r2SCAN predicts that MgLaYAl [F-43m] has a conventional cell volume (Z = 4) of 433.4 Å³.
LDA predicts that ordered AlSb0.25P0.75 [No. 215] has a conventional cell volume of 175.1 Å³ and a number of atoms in the cell of 8.
rev-vdW-DF2 gives InHSe [P-1] a conventional cell volume (6 atoms) of 151.8 Å³.
r2SCAN predicts that La2AlSi [Amm2] has a conventional cell volume (8 atoms) of 221.6 Å³.
PET-OMat-S (machine-learned potential) gives CoAu3Cu2Sn6 [No. 12] a conventional cell volume (Z = 2) of 504.0 Å³.
PBEsol gives CdZn3Se2Te2 [P3m1] a conventional cell volume of 212.1 Å³ and a number of formula units Z of 1.
PBE predicts that LaTaO4 [No. 115] has a conventional cell volume of 76.78 Å³ and a number of atoms in the cell of 6.
r²SCAN+rVV10 predicts that EuI3 [Cmcm] has a conventional cell volume of 604.8 Å³ and a number of formula units Z of 4.
r2SCAN gives SrC2O2N2 [No. 161] a conventional cell volume (hexagonal axes, 126 atoms) of 1544 Å³ and a volume per atom of 12.25 Å³.
r2SCAN predicts that MnOsAl4 [No. 123] has a conventional cell volume (Z = 1) of 83.58 Å³ and a volume per atom of 13.93 Å³.
vdW-DF-cx gives ordered LiGaSe0.5Te1.5 [No. 5] a conventional cell volume (16 atoms) of 458.9 Å³.
r2SCAN predicts that Pt2IrO6 [P42/mnm] has a conventional cell volume (18 atoms) of 195.1 Å³ and a volume per atom of 10.84 Å³.
r²SCAN+U+rVV10 predicts that RbTlFe2Br8 [No. 2] has a conventional cell volume of 429.4 Å³ and a number of formula units Z of 1.
PET-MAD-S 1.6+D3(BJ) (machine-learned potential) predicts that LuAsS2 [No. 8] has a conventional cell volume (16 atoms) of 401.7 Å³.
HSE06 gives Nd3NS3 [No. 62] a conventional cell volume of 649.0 Å³ and a number of formula units Z of 4.
PBEsol gives CsNaMgSe2 [No. 119] a conventional cell volume of 297.1 Å³ and a number of atoms in the cell of 10.